First-principles data

TaNbS4 (space group P-3m1), 2 + 2 superlattice by LDA -> V/N 17.8 Å^3/atom
CuPt3O8 (space group #166) by r²SCAN+U+rVV10 -> occupation n_3d per Cu atom 9.1, band center ε_3d − EF of occupied Cu states -4.26 eV, occupation n_5d per Pt atom 7.5, band center ε_5d − EF of occupied Pt states -3.96 eV, occupation n_2p per O atom 4.8, band center ε_2p − EF of occupied O states -3.79 eV
Ti(TeO3)2 (space group #14) by r2SCAN -> electronic contribution to the dielectric constant 4.58, ionic dielectric constant 20.1, optical index n 2.14, Δn 0.163, reflectance R (hν < Eg) 0.132, electronic polarizability volume 17.9 Å³ per formula unit
TiTaMo4 (space group #65), (100) surface plane, slab thickness = 8.9 Å by PBEsol -> surface energy per unit area 2.92 J/m^2
MgAu4Zn2In (space group R-3m) by r2SCAN -> DOS at EF with SOC 0.26 per eV per atom
Ta2W3 (space group #166), under uniaxial strain of -1.5% in the [0001] direction by r²SCAN-L -> V/N 16.7 Å^3/atom
MnCoGe4 (space group #87) by r2SCAN -> occupation n_4p per Ge atom 2.7, band center ε_4p − EF of occupied Ge states -4.29 eV
ZrHfPd2Si4 (space group #6) by r2SCAN (remark: doubtful: it relaxed to a cell whose proportions differ from the given one's by over 8%) -> theoretical VBM–CBM gap 0.00 eV
MgZn7O8 (space group #156), fluorine dopant on an oxygen site, Wyckoff 1a (0, 0, 0.38), at the chemical potential limit that most favors the defect by r²SCAN with HSE06 band edges -> formation energy for EF in the middle of the band gap -0.27 eV
Ru2FePd5 (space group #139) by r2SCAN (remark: not the ground state) -> density of states N(E) averaged over approximately EF ± 0.2 eV 1.008 states/eV per atom, spin polarisation of the electronic states near the Fermi level 3.09 %, largest local spin magnetic moment μ_spin 3.596 μ_B
BiMnAlO5 (space group #55), gap: HSE06, wavelength: 589, thickness: 500 by an independent-particle absorption spectrum (r²SCAN+U, shifted to HSE06's gap) -> theoretical absorption onset relative to the band gap 0.46 eV, index of refraction n for 589 nm light 2.50, birefringence Δn at 589 nm 0.105
Fe2Rh3Pd3 (space group Pmmm) by r2SCAN -> occupation n_3d per Fe atom 6.4, band center ε_3d − EF of occupied Fe states -3.67 eV, occupation n_4d per Rh atom 8.3, band center ε_4d − EF of occupied Rh states -2.50 eV, occupation n_4d per Pd atom 9.2, band center ε_4d − EF of occupied Pd states -3.34 eV